First-principles data

Within r²SCAN, La3Rh2Pd2Ge4 (Immm) is found to have a Vzz(Rh) of 13.2 ×10²¹ V/m², a (Vxx − Vyy)/Vzz at the Rh site of 0.23, a Vzz(Pd) of 3.68 ×10²¹ V/m², a (Vxx − Vyy)/Vzz at the Pd site of 0.18, an unsigned quadrupole coupling constant (QCC) of Pd of 58.8 MHz and a highest zero-field quadrupole resonance frequency of the Pd nuclei of 17.5 MHz.
Within r2SCAN+rVV10, SrTl2Po2 (#166) is found to have a Tl–Po nearest-neighbor distance of 3.29 Å and a Sr–Po nearest-neighbor distance of 3.42 Å.
La2NiIn8 (#123) was studied in r²SCAN, where its lanthanum 5d density of states at the Fermi energy per eV per lanthanum atom equals 0.54, its lanthanum 4f density of states at the Fermi energy per eV per lanthanum atom equals 0.13, its nickel 3d density of states at the Fermi energy per eV per nickel atom equals 0.50, its indium 5s density of states at the Fermi energy per eV per indium atom equals 0.070 and its indium 5p density of states at the Fermi energy per eV per indium atom equals 0.27.
lutetium orthoniobate (#12) was studied in r²SCAN, where its mean on-site force constant Φii of Lu equals 279 N/m, its mean on-site force constant Φii of Nb equals 529 N/m and its mean on-site force constant Φii of O equals 218 N/m.